Calculated properties

Q: What does PBE+D3(BJ) give for ZnTe (P6_3mc, No. 186)?
A: The unit cell volume (Z = 8) is 457.8 Å³.

Task: estimate the EAM (force field) result for PdAg3 (P-6m2, No. 187).
Answer: unit cell volume (Z = 1) 65.96 Å³

Task: estimate the DFT-PBEsol result for Mn2Cd5Ga (Pbam).
Answer: unit cell volume 281.7 Å³, number of formula units Z 2 and volume per atom 17.61 Å³

Q: What does PET-OMat-S (machine-learned potential) give for Ru2B3C (Pmn2_1, No. 31)?
A: The unit cell volume (12 atoms) is 105.7 Å³.

Q: What does r2SCAN+rVV10 give for La5P4F (I4, No. 79)?
A: The unit cell volume is 524.0 Å³ and the number of formula units Z is 2.

Q: What does DFT-PBEsol give for Ba2PtO2F2 (I4/mmm)?
A: The unit cell volume (14 atoms) is 237.0 Å³ and the volume per atom is 16.93 Å³.

Q: What does DFT (r2SCAN) give for Zr2FeIr (Fm-3m, No. 225)?
A: The unit cell volume is 276.0 Å³ and the number of formula units Z is 4.

Task: estimate the DFT-PBEsol result for Ta2WAl9 (Fmmm, No. 69).
Answer: unit cell volume 744.8 Å³ and number of atoms in the cell 48